First-principles data

## KHO [P21/c]
DFT-HSE06 results
volume of the unit cell: 168.8 Å³
number of formula units Z: 4
volume per atom: 14.06 Å³

## rhombohedral perovskite barium cerium oxide
DFT-r2SCAN results
volume of the unit cell (hexagonal axes): 515.1 Å³
number of atoms in the cell: 30

## berlinite AlPO4 [P3121]
MACE-MPA-0 (machine-learned potential) results
volume of the unit cell: 251.2 Å³
number of atoms in the cell: 18

## LaAuTe2 [Pbcm]
DFT-r2SCAN results
volume of the unit cell: 478.9 Å³
number of formula units Z: 4

## KNi5AlAs2 [P4/mmm]
DFT-r2SCAN results
volume of the unit cell (9 atoms): 140.4 Å³

## Tl3BiSe3 [R3m]
DFT-r2SCAN results
volume of the unit cell (hexagonal axes): 673.0 Å³
number of formula units Z: 3
volume per atom: 32.05 Å³

## B4 zinc monoxide
DFT-HSE06 results
volume of the unit cell (Z = 2): 47.77 Å³

## Tm2Te2Se [R-3m]
DFT-r2SCAN results
volume of the unit cell (hexagonal axes): 478.2 Å³
number of atoms in the cell: 15

## SrSn2Se4 [Fdd2]
HSEsol results
remark: it relaxed far from the starting structure
volume of the unit cell (Z = 32): 6617 Å³

## BaIrSn2 [Cmcm]
DFT-r2SCAN results
volume of the unit cell (16 atoms): 428.8 Å³

## Fr2NaSbCl6 [P63mc]
HSEsol results
volume of the unit cell: 639.0 Å³
number of formula units Z: 2

## HgMoN2 [P63mc]
r2SCANh results
volume of the unit cell: 97.92 Å³
number of formula units Z: 2